Calculated properties

Compound  Symmetry  Theory  Result
Si₇Ge  P-43m, no. 215  PET-OMat-S (machine-learned potential)  unit cell volume 166.1 Å³; number of atoms in the cell 8
rock salt AgBr  Fm-3m, no. 225  r2SCAN  unit cell volume (8 atoms) 193.6 Å³; volume per atom 24.20 Å³
Ta₈Ir  I4/mmm, no. 139  r2SCAN  unit cell volume (18 atoms) 314.2 Å³
Ni₃In₂Sb₂  C2/m, no. 12  PET-OMat-S (machine-learned potential)  unit cell volume (14 atoms) 257.7 Å³
TiSiO₄  Cmmm, no. 65  r2SCAN  unit cell volume (Z = 2) 109.1 Å³
OsSi₂P₄  P2₁, no. 4  r2SCAN  unit cell volume 458.9 Å³; number of atoms in the cell 28; volume per atom 16.39 Å³
BeCd2Te3  Cmc21  r²SCAN+D3(BJ)-ATM  unit cell volume 718.2 Å³; number of atoms in the cell 24
Zr5AsSe4  I4/mmm  r²SCAN+rVV10  unit cell volume (20 atoms) 412.2 Å³